Calculated properties

Formula; Space group; Case; Method; Electron work function [eV]
ScPt₂Al; No. 225; (211) surface; r²SCAN; 3.9
ZrCuSi; No. 62; (102) surface; r²SCAN; 3.9
Co₆Ge₂B; No. 38; (011) surface, terminated by Co over Ge; r²SCAN; 4.8
V₈Cr₂Ir; No. 12; (403̄) surface, terminated by V₈Cr₂Ir over V₈Cr₂Ir; r²SCAN; 4.8
SrBeSi; No. 194; (0001) surface; r²SCAN; 1.9